[DFT (r2SCAN)] cubic NbRu15Ti16 (Fm-3m, cubic): unit cell volume (Z = 4) = 1862 Å³